## Zn3GaO4 (I-42m)
r2SCAN+D4 results
density of states within about 0.4 eV of the Fermi level: 0.100 states/eV per atom

## CaYPtAu (Amm2)
r2SCAN meta-GGA results
reflectance (450 nm): 46 %
reflectance (550 nm): 44 %
reflectance (633 nm): 44 %
reflectance (650 nm): 48 %

## Mg4Mn5Te3O18 (C2/c)
r2SCAN+U results
sizes of spin moments (with spin-orbit coupling, Mn): 4.09 μB

## silver bismuth diselenide (P-3m1)
r2SCAN+rVV10 results
field gradient Vzz (Se): 1.62 ×10²¹ V/m²
field gradient's asymmetry (Se): 0.00

## Co6Si2B (P-62m)
PBEsol+DMFT at 600 K with a fixed double counting, paramagnetic results
paramagnet's gap by DMFT: 0.0 eV
mass enhancement by DMFT: 1.76
electronic heat capacity coefficient γ by DMFT, per formula unit: 67.4 mJ/(mol K²)
largest instantaneous local moment along one axis by DMFT: 1.46 μB
paramagnet's largest lasting local moment along one axis by DMFT: 0.45 μB

## TlBiCl4 (C2/c)
r2SCAN+rVV10 results
formation energy: -1.20 eV per atom

## (010) Y2SSe2 surface (Immm), 11.2 Å film
HSE06 hybrid DFT results
surface energy: 0.41 J/m²

## Ac6SbO12 (R-3)
r2SCAN meta-GGA results
Curie temperature: 66 K
mean field temperature: 91 K
Curie Weiss temperature: 91 K
magnon bandwidth: 577 meV

## PrNi2 (Fd-3m)
r2SCAN meta-GGA results
remark: metallic, and in good metals electrons carry most of the heat
electronic thermal conductivity by Wiedemann Franz at 300 K: 32 W/(m K)
bulk over shear modulus: 3.07
longitudinal sound speed: 4.35 km/s
transverse sound speed: 2.07 km/s
mean sound speed: 2.33 km/s
Debye temperature: 274 K
minimum lattice thermal conductivity: 0.74 W/(m K)

## Sr2Pt2Au (Immm)
r2SCAN meta-GGA results
colour CIELAB (L*): 72
colour CIELAB (a*): 1
colour CIELAB (b*): 7
colour CIELAB (C*): 7

## RhSbSe (P2_13)
GAM results
volume: 21.3 Å³ per atom

## La2OsAgC (P4/mmm)
r2SCAN meta-GGA results
unscreened plasma energy of free electrons: 4.24 eV
least unscreened plasma energy over polarisations: 3.68 eV
lowest plasmon: 8.22 eV
plasmonic quality −ε1/ε2 at 633 nm: 0.29
sunlight absorbed by an opaque piece: 47 %
daylight through a 10 nm film: 34 %

## Pd7Sb3 (C2/m)
r2SCAN meta-GGA results
theoretical band gap with spin-orbit coupling: 0.00 eV

## Cu5Sn2S7 (C2), neutral Sn vacancy, Sn-rich
r2SCAN meta-GGA results
unrelaxed formation energy: 3.68 eV

## Ba2ZnO3 (C2/c), Zn diffusion via vacancies, ion charge: 2, path: the easiest that leads in all three directions
r2SCAN on a learned potential's paths results
migration barrier in all three directions: 4.12 eV

## Sc2NiPtGa4 (Amm2)
r2SCAN meta-GGA results
elastic constant (C11): 167 GPa
elastic constant (C12): 117 GPa
elastic constant (C13): 74.6 GPa
elastic constant (C22): 215 GPa
elastic constant (C23): 73.1 GPa
elastic constant (C33): 218 GPa